crystal	space group	functional	highest polar longitudinal optical phonon frequency [cm⁻¹]
Na2[B(OH)4]Cl	P4/nmm	DFT (r2SCAN)	3707
AgZnRhF6	P-31c	DFT (r2SCAN)	551
Bi2Sr2O2Te3	C2/m, no. 12	r2SCAN and r2SCAN+rVV10	533
AsS2	P21	r2SCAN and r2SCAN+rVV10	493
SrS2	I4/mcm	DFT (r2SCAN)	236
silver gallium ditelluride	P21/c, no. 14	r2SCAN and r2SCAN+rVV10	235
Sc2Co2Ca5O12	C2, no. 5	r2SCAN+U and HSE06	690
BaLaBS4	P21/m	DFT (r2SCAN)	652
Sr5OS4	I4, no. 79	r2SCAN and r2SCAN+rVV10	335
Mg3PN	P4/mbm, no. 127	DFT (r2SCAN)	652
NaTiO5As	P21/c, no. 14	DFT (r2SCAN)	941
MgBi4O9	P2/c, no. 13	DFT (r2SCAN)	657